DFT-r2SCAN gives TiNi5Ge in #38 a net moment of 0.00 μB/formula unit.

BLYP gives L12 ThRh3 a total magnetic moment per formula unit of 0.00 μB.

DFT-r2SCAN predicts that CuIrF6 in #2 has a total magnetic moment of 2.0 μB per formula unit.

DFT-PBEsol gives Hf3C2N in #164 a total magnetic moment per formula unit of 0.00 μB.

DFT-PBEsol predicts that SrCoPO2 in #123 (remark: another spin order may be lower) has a magnetic moment of 1.12 μB per formula unit.

r2SCAN+rVV10 gives Mn2CrSbS6 in C2/c (remark: the magnetic order is undecided) a magnetic moment of 7.05 μB per formula unit.

r2SCAN+U predicts that Mn3Sn(PO4)4 in Pm has a total magnetic moment of 0.00 μB per formula unit.

DFT-r2SCAN predicts that SrIr2Ge2 in #129 has a total magnetic moment per formula unit of 0.00 μB.

vdW-DF3-opt2 predicts that LiMoN2H in P3m1 has a total magnetic moment of 0.00 μB/formula unit.

r2SCAN+rVV10 predicts that Cu2CdGeTe4 in #121 has a magnetic moment of 0.00 μB per formula unit.

DFT-r2SCAN gives Fe4RuIrAl6 in I4/mmm (remark: another spin order may be lower) a magnetic moment of 6.65 μB per formula unit.

DFT-r2SCAN predicts that MgZn5Be4S10 in #8 has a total magnetic moment of 0.00 μB per formula unit.